First-principles data

In4HgAs4Se (R3m, #160) by DFT (PBEsol) → unit cell volume (hexagonal axes, Z = 3) 850.1 Å³
Sn2ZnCdO6 (R3, #146) by revPBE → cell volume V (hexagonal axes) 394.4 Å³, number of formula units Z 3
AlOCl (Pmmn) by r2SCAN+rVV10 → cell volume 88.38 Å³, number of formula units Z 2
Ga5As4Sb (Cm) by GFN1-xTB (tight binding) → conventional cell volume 500.1 Å³, number of formula units Z 2
Si2Ge3C7 (Cm) by PET-MAD-S 1.6 (machine-learned potential) → volume of the unit cell (Z = 2) 280.3 Å³
ZnCo4 (R-3m, #166) by r2SCAN meta-GGA → cell volume (hexagonal axes) 167.8 Å³, number of formula units Z 3, volume per atom 11.19 Å³
AuNb3 (Pm-3n, #223) by HSEsol → unit cell volume (Z = 2) 137.7 Å³
Pt2BaAs2 (I4/mmm, #139) by r2SCAN meta-GGA → cell volume V (20 atoms) 420.4 Å³
Si2Ge3 (R3m) by GFN1-xTB (tight binding) → conventional cell volume (hexagonal axes, 30 atoms) 701.4 Å³, volume per atom 23.38 Å³
Fe7Ti2 (Fmmm, #69) by PET-OMat-S (machine-learned potential) → volume of the conventional unit cell (36 atoms) 445.9 Å³, volume per atom 12.39 Å³
Y2Zr2O6ClF (R3m) by r2SCAN+rVV10 → conventional cell volume (hexagonal axes, Z = 3) 483.1 Å³, volume per atom 13.42 Å³
PbSrF4 (R-3m, #166) by DFT (PBE) → volume of the conventional unit cell (hexagonal axes) 312.2 Å³, number of formula units Z 3
AcMg9Ag2 (I41/amd) by r2SCAN meta-GGA → volume of the conventional unit cell (48 atoms) 1113 Å³
cubic lanthanum aluminate (Pm-3m, #221) by DFT (PBEsol) → conventional cell volume (5 atoms) 53.81 Å³
YB (Cmcm) by HISS → unit cell volume (Z = 4) 147.0 Å³
Mo2W2Te5Se3 (Pm, #6) by rVV10 → unit-cell volume 298.5 Å³, number of atoms in the cell 12
ZrTiF6 (R-3) by r2SCAN+rVV10 → unit cell volume (hexagonal axes) 398.4 Å³, number of atoms in the cell 24
La3Cs3Te5S (Cm, #8) by DFT (PBEsol) → conventional cell volume (Z = 2) 963.2 Å³, volume per atom 40.13 Å³
Li2RbH3 (Immm, #71) by r2SCAN meta-GGA → volume of the conventional unit cell 159.0 Å³, number of atoms in the cell 12
BaPtAlSn2 (Imm2) by DFT (PBEsol) → unit cell volume 247.1 Å³, number of atoms in the cell 10, volume per atom 24.71 Å³
GaIn3S6 (P1, #1) by DFT (PBEsol) → volume of the unit cell (10 atoms) 247.9 Å³
strontium zinc oxide (P3121, #152) by r2SCAN meta-GGA → volume of the unit cell 182.1 Å³, number of formula units Z 3
Nb2TaGe2 (P4/mbm, #127) by r2SCAN meta-GGA → unit-cell volume 166.1 Å³, number of atoms in the cell 10
CdV4GaC2 (P-6m2) by r2SCAN+SOC → unit cell volume (8 atoms) 99.67 Å³
Bi5SbTe5Se (P3m1, #156) by DFT-LDA → cell volume V 383.5 Å³, number of formula units Z 1
Al2CuIr (Fm-3m, #225) by r2SCAN+rVV10 → volume of the conventional unit cell 211.6 Å³, number of formula units Z 4
Ni3Ge4 (C2/m, #12) by DFT (PBEsol) → volume of the conventional unit cell (14 atoms) 199.2 Å³, volume per atom 14.23 Å³
WAu2Se (R-3m, #166) by HISS → volume of the conventional unit cell (hexagonal axes, 12 atoms) 238.0 Å³
SnGeSi4O12 (C2, #5) by DFT (PBEsol) → unit cell volume (36 atoms) 489.0 Å³
LaPd2Ga (R-3m) by r2SCAN meta-GGA → unit-cell volume (hexagonal axes, 12 atoms) 248.8 Å³
SnAg3Te3 (R-3, #148) by r2SCAN+rVV10 → volume of the conventional unit cell (hexagonal axes) 1130 Å³, number of atoms in the cell 42, volume per atom 26.91 Å³
CuPbSrO3 (Imm2, #44) by MACE-MPA-0 (machine-learned potential) → volume of the conventional unit cell (Z = 2) 183.1 Å³